Calculated properties

| Crystal | Symmetry | Functional | Remark | Result |
|---|---|---|---|---|
| Cs2CuHgCl6 | I4/mmm, No. 139 | r²SCAN+U+rVV10 | - | conventional cell volume (Z = 2) 558.8 Å³ |
| LiNi | R-3m, No. 166 | DFT (r2SCAN) | - | cell volume (hexagonal axes, Z = 9) 225.4 Å³ |
| ilmenite CdSnO3 | R-3, No. 148 | PET-OMAD-S (machine-learned potential) | - | unit cell volume (hexagonal axes, Z = 6) 390.4 Å³ |
| TiWN2 | P-6m2, No. 187 | MACE-MPA-0 (machine-learned potential) | - | unit cell volume (Z = 1) 39.12 Å³ |
| LuPtAu | I4mm, No. 107 | DFT (PBEsol) | - | conventional cell volume (Z = 2) 111.5 Å³ |
| TiWGe2Si2 | C2, No. 5 | DFT (PBEsol) | - | volume of the unit cell 172.2 Å³; number of atoms in the cell 12 |
| Al6P2As3Sb | Cm, No. 8 | r²SCAN+D4 | - | unit cell volume 547.6 Å³; number of formula units Z 2 |
| antiperovskite Mn3ZnC | - | DFT (PBE) | - | unit cell volume 57.92 Å³; number of formula units Z 1 |
| ordered ZnS0.25Te0.75 | I-42m, No. 121 | PET-MAD-S 1.6 (machine-learned potential) | - | volume of the conventional unit cell 416.5 Å³; number of atoms in the cell 16 |
| Zr2Ag2Tl3Sn | Fmmm, No. 69 | SevenNet-0 (machine-learned potential) | - | volume of the conventional unit cell (32 atoms) 727.3 Å³ |
| Mn4FeNi5 | P2/m, No. 10 | DFT (PBEsol) | - | volume of the unit cell (10 atoms) 105.0 Å³ |
| NbSn | P6/mmm, No. 191 | DFT (r2SCAN) | - | unit-cell volume 140.2 Å³; number of atoms in the cell 6 |
| ordered FeTe0.25S1.75 | R3, No. 146 | DFT (PBE) | - | unit cell volume (hexagonal axes, 36 atoms) 511.4 Å³ |
| BiOBr | Pnma | DFT (r2SCAN) | - | volume of the unit cell (12 atoms) 269.3 Å³; volume per atom 22.44 Å³ |
| wurtzite InAs | P63mc, No. 186 | DFT (r2SCAN) | - | conventional cell volume (4 atoms) 114.0 Å³ |
| C20H8Cl4N2 | P21/c, No. 14 | r²SCAN+D3(BJ) | - | volume of the conventional unit cell (Z = 2) 790.5 Å³ |
| Al3In9S14 | Pm | DFT (PBEsol) | - | conventional cell volume 557.5 Å³; number of formula units Z 1; volume per atom 21.44 Å³ |
| CsBr2 | C2/m | PET-MAD-S 1.6 (machine-learned potential) | - | volume of the unit cell 539.9 Å³; number of formula units Z 4; volume per atom 44.99 Å³ |
| Sr2AgGa | Amm2, No. 38 | MACE-MPA-0 (machine-learned potential) | doubtful: it relaxed to a cell whose proportions differ from the given one's by over 8% | volume of the conventional unit cell 252.9 Å³; number of formula units Z 2 |
| Na2IrNi | R3m | vdW-DF2 | - | unit cell volume (hexagonal axes, 12 atoms) 241.2 Å³ |
| Zn2SnSiP4 | C2, No. 5 | hybrid DFT (HSE06) | - | volume of the unit cell 333.2 Å³; number of formula units Z 2 |
| InGaAlAs3 | P3m1, No. 156 | PET-MAD-S 1.6 (machine-learned potential) | - | cell volume V (6 atoms) 148.2 Å³ |
| Ti5Nb | Amm2, No. 38 | PET-OMat-S (machine-learned potential) | - | conventional cell volume 210.1 Å³; number of formula units Z 2 |
| Ca2Pd5Cu5 | Pmmm, No. 47 | DFT (r2SCAN) | - | unit-cell volume 194.3 Å³; number of atoms in the cell 12 |